{"formula": "NaLu(CO3)2", "sg": "C2/c, No. 15", "xc": "PBE0", "net moment per formula unit [μB]": 0.00}